{"formula": "Pb3Se2O6I2", "sg": "C2/c, monoclinic", "xc": "DFT (r2SCAN)", "volume of the conventional unit cell [Å³]": 1143, "number of formula units Z": 4}
{"formula": "LaBaSbTe", "sg": "R3m, rhombohedral", "xc": "hybrid DFT (HSE06)", "unit cell volume (hexagonal axes, 12 atoms) [Å³]": 470.4, "volume per atom [Å³]": 39.20}
{"formula": "Mg5ZnSTe5", "sg": "P3m1", "xc": "DFT-PBEsol", "unit-cell volume [Å³]": 364.8, "number of atoms in the cell": 12, "volume per atom [Å³]": 30.40}
{"formula": "TaBi6O12", "sg": "R-3, rhombohedral", "xc": "DFT (r2SCAN)", "unit-cell volume (hexagonal axes, Z = 3) [Å³]": 874.4}
{"formula": "SnZrS4", "sg": "P-3m1, trigonal", "xc": "rVV10", "unit cell volume [Å³]": 140.0, "number of atoms in the cell": 6}
{"formula": "SnAlAu2Ba", "sg": "P4/nmm, tetragonal", "xc": "SOGGA11", "cell volume V (Z = 2) [Å³]": 248.4}
{"formula": "GaMg2AsN4", "sg": "Pmn21, orthorhombic", "xc": "DFT (LDA)", "unit cell volume (Z = 2) [Å³]": 187.5}
{"formula": "Pd6Ni4H", "sg": "Cmmm, orthorhombic", "xc": "DFT (r2SCAN)", "cell volume V (Z = 2) [Å³]": 271.9, "volume per atom [Å³]": 12.36}
{"formula": "Pb2SSe", "sg": "R-3m", "xc": "DFT (LDA)", "conventional cell volume (hexagonal axes) [Å³]": 309.0, "number of atoms in the cell": 12}
{"formula": "TmTbK2S4", "sg": "P2/m, monoclinic", "xc": "r²SCAN+rVV10", "unit cell volume (8 atoms) [Å³]": 201.1}
{"formula": "K4BeP2", "sg": "Fdd2", "xc": "DFT (r2SCAN)", "volume of the conventional unit cell [Å³]": 1755, "number of formula units Z": 8}
{"formula": "SrAgAu2Ge", "sg": "Imm2", "xc": "DFT (r2SCAN)", "cell volume (10 atoms) [Å³]": 222.3}
{"formula": "ordered MnSi0.5Ge0.5", "sg": "P21, monoclinic", "xc": "DFT (r2SCAN)", "cell volume V [Å³]": 101.2, "number of atoms in the cell": 8}
{"formula": "Zr4MgN6", "sg": "C2, monoclinic", "xc": "hybrid DFT (HSE06)", "cell volume (Z = 2) [Å³]": 280.3}
{"formula": "FeCd4OTe2Se2", "sg": "C2, monoclinic", "xc": "DFT-PBEsol", "cell volume V [Å³]": 520.0, "number of atoms in the cell": 20, "volume per atom [Å³]": 26.00}
{"formula": "AlLu3O6", "sg": "R-3, rhombohedral", "xc": "DFT (r2SCAN)", "volume of the unit cell (hexagonal axes, Z = 6) [Å³]": 741.6}
{"formula": "ScCa2SbO6", "sg": "P21/c, monoclinic", "xc": "DFT-PBEsol", "conventional cell volume [Å³]": 241.7, "number of atoms in the cell": 20, "volume per atom [Å³]": 12.08}
{"formula": "Co12IrPd3", "sg": "P-6m2, hexagonal", "xc": "SevenNet-l3i5 (machine-learned potential)", "volume of the conventional unit cell (16 atoms) [Å³]": 195.5}
{"formula": "SnCd3At8", "sg": "Pm, monoclinic", "xc": "rVV10", "volume of the conventional unit cell [Å³]": 485.9, "number of formula units Z": 1}
{"formula": "Eu2Mo3Si4", "sg": "P21/c", "xc": "PBE+U", "cell volume V [Å³]": 318.4, "number of atoms in the cell": 18, "volume per atom [Å³]": 17.69}
{"formula": "Ga4S4TeSe", "sg": "Imm2, orthorhombic", "xc": "DFT (r2SCAN)", "unit cell volume [Å³]": 510.5, "number of formula units Z": 2}
{"formula": "ZnVO5P", "sg": "C2/c, monoclinic", "xc": "r²SCAN+U", "volume of the conventional unit cell (32 atoms) [Å³]": 367.7, "volume per atom [Å³]": 11.49}
{"formula": "GaInO3", "sg": "Cm", "xc": "DFT-PBE", "unit-cell volume [Å³]": 250.7, "number of atoms in the cell": 20}
{"formula": "AlScCO", "sg": "R-3m, rhombohedral", "xc": "DFT (r2SCAN)", "cell volume V (hexagonal axes) [Å³]": 283.0, "number of formula units Z": 6}
{"formula": "AlIn3P2As2", "sg": "Cm, monoclinic", "xc": "DFT-PBEsol", "volume of the conventional unit cell [Å³]": 405.7, "number of formula units Z": 2}
{"formula": "Cu", "sg": "Fm-3m", "xc": "DFT (LDA)", "volume of the unit cell [Å³]": 43.92, "number of atoms in the cell": 4}
{"formula": "SnSe3", "sg": "P21/m, monoclinic", "xc": "r²SCAN+rVV10", "unit cell volume [Å³]": 218.0, "number of atoms in the cell": 8}
{"formula": "Gd2AsO2", "sg": "I4/mmm, tetragonal", "xc": "LAK", "unit cell volume (10 atoms) [Å³]": 194.1}
{"formula": "Cu2Ni8Fe", "sg": "C2/m, monoclinic", "xc": "EAM (force field)", "volume of the unit cell [Å³]": 244.9, "number of atoms in the cell": 22}
{"formula": "Pt10RhIr", "sg": "C2/m, monoclinic", "xc": "hybrid DFT (HSE06)", "unit cell volume (24 atoms) [Å³]": 357.7}
{"formula": "CsMo3S3", "sg": "P63/m", "xc": "optB86b-vdW", "volume of the unit cell (14 atoms) [Å³]": 326.9, "volume per atom [Å³]": 23.35}
{"formula": "Co4LuAs2", "sg": "P42/mnm, tetragonal", "xc": "DFT (r2SCAN)", "cell volume V [Å³]": 192.6, "number of atoms in the cell": 14}